DFT results

formula & space group & system & theory & result \\
\hline
TaV$_{4}$Al$_{3}$ & Pmmm & - & r²SCAN & ω$_{p}$ 2.16 eV; RMS Fermi velocity 2.24 ×10⁵ m/s; product of resistivity and mean free path 25.4 ×10⁻¹⁶ Ω m²; minimum plasma energy ħω_p 0.85 eV; maximum plasma frequency 2.74 eV; ρλ along the most favorable axis 16.0 ×10⁻¹⁶ Ω m² \\
Tl3PO4 & P63 & at 300 K & r²SCAN & frequency ω at which the normalized cumulative κ$_{L}$ of 100 nm grains reaches 50% 21 cm^-1; frequency ω at which the normalized cumulative κ$_{L}$ of 100 nm grains reaches 90% 132 cm^-1 \\